formula & space group & functional & result \\
\hline
TiAuF$_{6}$ & No. 2 & r2SCAN+U+rVV10 & energy above the convex hull 49 meV per atom; crystallographic density D$_{x}$ 5.49 g/cm^3; DFT+SOC formation energy -2.573 eV/atom \\
YPtF7 & P21/c & DFT-r2SCAN & energy above the convex hull 0.0 meV per atom; atomisation energy per atom 4.62 eV/atom; crystallographic density D$_{x}$ 5.51 g/cm^3; DFT+SOC formation energy -2.867 eV/atom \\